DFT results

formula	symmetry	functional	remark	E_form [eV/atom]	expt.
cubic UN	-	rVV10	-	-1.50	formation enthalpy = -290 kJ/mol (298.15 K)
InHf2O4N	Cmcm	DFT-r2SCAN	-	-2.77	-
Cs3CePm2S6	C2/m	r²SCAN+rVV10	-	-2.14	-
MgZn5S4Se2	P3m1	MACE-MPA-0 (machine-learned potential)	-	-0.85	-
CsGeTaS5	P-1	DFT-r2SCAN	-	-1.01	-
Fr2KAlCl6	Fm-3m	DFT-PBEsol	-	-1.88	-
Pr4Ni4CuAs8	Amm2	DFT-PBE	-	-0.81	-
Sr2ZnAl	P21/m	DFT-r2SCAN	-	-0.20	-
La4SnBiSe2	P2/m	r²SCAN+rVV10	-	-1.69	-
InAl2P2Sb	Cm	DFT-PBEsol	-	-0.30	-
Y3Ni8Sn	R3m	DFT-r2SCAN	-	-0.35	-
YScAu2Pb2	P3m1	DFT-HSE06	doubtful: it includes the strain energy of another functional's geometry	-0.64	-
PbMoSe4	P-1	BEEF-vdW	-	-0.32	-
millerite (NiS)	-	r²SCAN+rVV10	-	-0.48	formation enthalpy = -82 kJ/mol (millerite, 298.15 K)
Nb4Mn	I4/m	PET-OMat-S (machine-learned potential)	-	0.01	-
NbVMn2	Pmma	DFT-r2SCAN	-	-0.04	-
BaAu2Ga5	C2/m	DFT-r2SCAN	-	-0.40	-
SrHfCoAs2	I-4m2	DFT-PBEsol	-	-0.79	-
AlGeS3	P-31m	r²SCAN+D3(BJ)	-	-0.81	-
RuAg6IrPd	Imm2	SevenNet-l3i5 (machine-learned potential)	-	0.32	-
L21 MnFe2Ga	-	DFT (LDA)	not the ground state	-0.15	-
Sr2LaPd	P4/nmm	DFT-r2SCAN	-	-0.39	-
MgRh5	R32	DFT-HSE06	-	-0.15	-
Y2Ti2GeSi	P4mm	DFT-r2SCAN	-	-0.78	-
coloradoite (HgTe)	-	DFT-r2SCAN	-	-0.20	formation enthalpy = -32.2 kJ/mol (cubic, 298 K)
Rb2LaCeSe4	P2/m	r²SCAN+rVV10	-	-2.05	-
K2In2BiSb	Cm	r²SCAN+rVV10	-	-0.46	-
PdZrF8	Pmn21	r²SCAN+rVV10	-	-2.70	-
In2SnTe	I-42d	r²SCAN+rVV10	-	-0.20	-
WV5N3	P3m1	optB88-vdW	doubtful: it includes the strain energy of another functional's geometry	-0.81	-
Ti2NbSn	Cmcm	AM05	doubtful: it includes the strain energy of another functional's geometry	-0.36	-
CaPtCu	Imma	DFT-r2SCAN	-	-0.70	-